- BaVO3 (Cmc21): r2SCAN+U+rVV10 (remark: the magnetic order is undecided) net magnetic moment 0.2 μB per atom
- alpha-AgGaO2 (R-3m): r2SCAN+rVV10 net magnetic moment 0.0 μB per atom
- Ag4BrCuI4 (I-4, #82): DFT-r2SCAN net magnetic moment 0.0 μB per atom
- Mg4AgAu2Bi (P4/mmm): DFT-r2SCAN net magnetic moment 0.0 μB per atom